DFT results

| compound | space group | method | colour CIELAB (L*) | colour CIELAB (a*) | colour CIELAB (b*) | colour CIELAB (C*) |
|---|---|---|---|---|---|---|
| YCo3Si2 | P6/mmm | DFT (r2SCAN) | 74 | 3 | 6 | 7 |
| Ir₂Ca₂Ge | #15 | DFT (r2SCAN) | 71 | -3 | -1 | 3 |
| Sc3Ni7Al2 | R-3m | DFT (r2SCAN) | 80 | 2 | 4 | 5 |
| SnGa | #59 | DFT (r2SCAN) | 93 | 1 | -2 | 2 |
| SrMgPtGa2 | Imm2 | DFT (r2SCAN) | 84 | -4 | 9 | 10 |
| ZnPdNiHf | #216 | DFT (r2SCAN) | 70 | -1 | 1 | 2 |
| AgPd₄La₂As₃ | #115 | DFT (r2SCAN) | 72 | 2 | -2 | 2 |
| Li2PtAl2 | R-3m | DFT (r2SCAN) | 81 | -2 | 22 | 22 |
| Ir₅Ti₃ | #65 | DFT (r2SCAN) | 81 | -1 | -2 | 2 |
| ordered NiGa₀.₇₅Al₀.₂₅ | #123 | DFT (r2SCAN) | 71 | -7 | -2 | 8 |
| CuNiHf | #63 | DFT (r2SCAN) | 77 | 0.00 | -1 | 1 |
| Zn₂Pd₂La₃Si₄ | #71 | DFT (r2SCAN) | 75 | -3 | -1 | 3 |
| AlAuBaGe₂ | #107 | DFT (r2SCAN) | 79 | 2 | 8 | 8 |
| Zn₅Cu₂Hf₄ | #10 | DFT (r2SCAN) | 79 | 4 | 5 | 6 |
| Ni2PtBi6 | P-31m | r²SCAN+rVV10 | 88 | -2 | 1 | 2 |
| Ba2Pt6GaAs | R-3m | DFT (r2SCAN) | 75 | 1 | -1 | 1 |
| copper(II) sulfide | #186 | DFT (r2SCAN) | 86 | 6 | 66 | 66 |
| NiLuGe₃ | #65 | DFT (r2SCAN) | 79 | 0.00 | 3 | 3 |
| AuCuCa₄N₂ | #38 | DFT (r2SCAN) | 71 | 5 | -3 | 5 |
| ordered AgTe₀.₅Se₁.₅ | #71 | DFT (r2SCAN) | 86 | -2 | 0.00 | 2 |
| FePt6Zn | P4/mmm | DFT (r2SCAN) | 86 | 0.00 | 2 | 2 |
| GaCuPtPd | #216 | DFT (r2SCAN) | 79 | 1 | 10 | 10 |
| CrHfC | #189 | DFT (r2SCAN) | 78 | 2 | 6 | 6 |
| Sn₇Ni₂Nd₃ | #65 | DFT (r2SCAN) | 80 | 2 | 0.00 | 2 |